Formula, Space group, Functional, Result
tetragonal Al5Ni2TaTi2, #127, DFT-r2SCAN, energy above the convex hull 104 meV per atom; cohesive energy (E_coh) 4.92 eV/atom; density of states at the Fermi level 0.65 per eV per atom; Sommerfeld parameter γ from the bare DOS at E_F 15.3 mJ/(mol K²); density 5.99 g/cc; ΔH_f (incl. SOC) -0.455 eV/atom
tetragonal Pt3SiY, #99, DFT-r2SCAN, energy above the convex hull 0.0 meV per atom; cohesive energy (E_coh) 6.33 eV/atom; density of states at the Fermi level 0.46 per eV per atom; Sommerfeld parameter γ from the bare DOS at E_F 5.40 mJ/(mol K²); density 13.2 g/cc; ΔH_f (incl. SOC) -1.132 eV/atom
cubic Nb6SbTa, #200, DFT-r2SCAN, energy above the convex hull 0.0 meV per atom; cohesive energy (E_coh) 6.34 eV/atom; density of states at the Fermi level 0.44 per eV per atom; Sommerfeld parameter γ from the bare DOS at E_F 8.24 mJ/(mol K²); density 9.69 g/cc; ΔH_f (incl. SOC) -0.202 eV/atom
tetragonal CaMg2Sr3, #123, DFT-r2SCAN, energy above the convex hull 41 meV per atom; cohesive energy (E_coh) 1.84 eV/atom; density of states at the Fermi level 1.04 per eV per atom; Sommerfeld parameter γ from the bare DOS at E_F 14.64 mJ/(mol K²); density 2.36 g/cc